## Ba6La2Fe4O15 [#9], H in an interstitial position (H_i)
r²SCAN results
E_bind (single H interstitial): -0.66 eV
ΔV on adding one H atom: 3.2 Å3
change in the cell's net magnetic moment due to a single hydrogen interstitial: -1 μ_B